DFT results

At the hybrid DFT (HSE06) level, a Ge substitutional on Si neighboring a S substitutional on O in alpha-quartz SiO₂ [P3₂21] (remark: the host may rearrange around Ge_Si–S_O(-2); shallow levels aren't counted) shows a lowest stable charge state of -2 e.
According to hybrid DFT (HSE06), a P substitutional on Si neighboring a P substitutional on Si in zircon-type HfSiO₄ (remark: some electrons of P_Si–P_Si(-6) may be the host's own; P_Si–P_Si(-6) may not be converged; the host may rearrange around P_Si–P_Si(-6); shallow levels aren't counted) has a lowest stable charge state of -6 e.
According to hybrid DFT (HSE06), a Cd substitutional on Ga neighboring a missing Ga atom in wurtzite GaN [P6₃mc] (remark: Cd_Ga–v_Ga(-4) may not be converged; Cd_Ga–v_Ga can rearrange into a lower defect; shallow levels aren't counted) has a lowest stable charge state of -4 e.
At the hybrid DFT (HSE06) level, Sr on Zr's site next to interstitial H in monoclinic ZrO2 [P21/c] (remark: shallow levels aren't counted) shows a lowest stable charge state of -3 e.
According to hybrid DFT (HSE06), an Y substitutional on Hf in monoclinic HfO₂ (remark: shallow levels aren't counted) has a lowest stable charge state of -1 e.
At the hybrid DFT (HSE06) level, a sulfur divacancy in 2H-WS₂ [P6₃/mmc] (remark: v_S–v_S(-2) has its parts in two layers; shallow levels aren't counted) shows a lowest stable charge state of -2 e.
According to hybrid DFT (HSE06), a P substitutional on Se neighboring a missing W atom in 2H-WSe₂ (remark: P_Se–v_W(-3) may not be converged; P_Se–v_W can rearrange into a lower defect; shallow levels aren't counted) has a lowest stable charge state of -3 e.
At the hybrid DFT (HSE06) level, a N substitutional on O neighboring a missing Y atom in cubic Y₂O₃ [Ia3̄] (remark: N_O–v_Y(-4) may not be converged; shallow levels aren't counted) shows a lowest stable charge state of -4 e.